DFT results

compound  symmetry  method  result
Cu2CoCl4  I-42m  MACE-MPA-0 (machine-learned potential)  unit cell volume 312.5 Å³; number of atoms in the cell 14
Ba3O(CO4)  I4/mcm  DFT (r2SCAN)  unit cell volume 554.8 Å³; number of atoms in the cell 36
rutile HfO2  -  DFT (LDA)  unit cell volume (6 atoms) 72.56 Å³; volume per atom 12.09 Å³
Nb4MnFe3  Im-3m  DFT (r2SCAN)  unit cell volume 231.8 Å³; number of formula units Z 2; volume per atom 14.49 Å³